Calculated properties

rock-salt ZnTe (space group Fm-3m) by PET-OMAD-S (machine-learned potential) → volume of the unit cell 181.4 Å³, number of atoms in the cell 8
COSe (space group R3m) by rev-vdW-DF2 → unit cell volume (hexagonal axes) 207.1 Å³, number of formula units Z 3
BaNiGe2 (space group R-3m) by PBEsol → volume of the conventional unit cell (hexagonal axes) 256.7 Å³, number of atoms in the cell 12, volume per atom 21.39 Å³
Mg4PtAgGe2 (space group P-6m2) by r²SCAN → cell volume V 148.3 Å³, number of atoms in the cell 8, volume per atom 18.54 Å³
FrLiAl4Sb2Te4 (space group I-4m2) by r2SCAN+D4 → unit cell volume 770.2 Å³, number of formula units Z 2
TaAl (space group Pm-3m) by PBEsol → unit-cell volume (Z = 1) 32.74 Å³
IrPtCuAl (space group Pmmm) by optB88-vdW → conventional cell volume (Z = 1) 55.67 Å³
BaCdTe2 (space group I-4m2) by SevenNet-l3i5 (machine-learned potential) → cell volume 296.9 Å³, number of atoms in the cell 8, volume per atom 37.11 Å³
MoSiGe (space group P3212) by r²SCAN → unit cell volume 127.3 Å³, number of atoms in the cell 9
NiCu3 (space group Fm-3m) by PET-OMat-S (machine-learned potential) → unit-cell volume (Z = 4) 184.4 Å³, volume per atom 11.52 Å³
Al4PAs2Sb (space group R3m) by LDA → unit cell volume (hexagonal axes) 555.4 Å³, number of formula units Z 3
SrMg2Sn2 (space group I4/mmm) by optB86b-vdW → volume of the unit cell (10 atoms) 287.7 Å³
GePSe (space group C2/m) by rev-vdW-DF2 → unit cell volume (Z = 4) 281.5 Å³
CSi7 (space group Amm2) by GFN1-xTB (tight binding) → unit cell volume (16 atoms) 305.2 Å³, volume per atom 19.08 Å³
K10MgSc8GeS20 (space group P2/m) by HSE06 → cell volume (Z = 1) 915.6 Å³, volume per atom 22.89 Å³
wurtzite ZnS by PBE → volume of the conventional unit cell 81.00 Å³, number of atoms in the cell 4, volume per atom 20.25 Å³